According to r²SCAN+rVV10, tetragonal Pb₃ZnO₄ (space group I4mm) has a volume of the unit cell of 299.5 Å³ and a number of atoms in the cell of 16. At the HSE level, trigonal CsSiO₆I (space group P312) shows a volume of the unit cell (9 atoms) of 142.8 Å³. At the GGA-PBEsol level, rhombohedral sodium yttrium oxide (space group R3m) shows a volume of the unit cell (hexagonal axes) of 169.4 Å³, a number of atoms in the cell of 12 and a volume per atom of 14.12 Å³. According to GFN1-xTB (tight binding), GeSi5 (space group P2/m) has a volume of the unit cell (12 atoms) of 268.1 Å³ and a volume per atom of 22.34 Å³. At the r²SCAN+U level, rhombohedral Pu₇SbBr₁₂ (space group R3̄) shows a volume of the unit cell (hexagonal axes) of 2311 Å³ and a number of atoms in the cell of 60. According to PBE+D3(BJ), monoclinic Hf₃S₄Se₂ (space group Cm) has a volume of the unit cell of 404.3 Å³ and a number of formula units Z of 2. At the GGA-PBEsol level, Mg3ZnS3Te (space group Pmm2) shows a volume of the unit cell (8 atoms) of 191.3 Å³. At the PET-MAD-S 1.6 (machine-learned potential) level, orthorhombic HgTe₂I (space group Pmma) shows a volume of the unit cell of 278.6 Å³ and a number of atoms in the cell of 8.